DFT results

1. Hf5TiN5 [C2/m], (100) surface, 9.4 Å film: optB88-vdW work function Φ 3.61 eV
2. (110)-oriented SrYHf₂N₄ surface [Imma, #74]: r²SCAN work function Φ 1.42 eV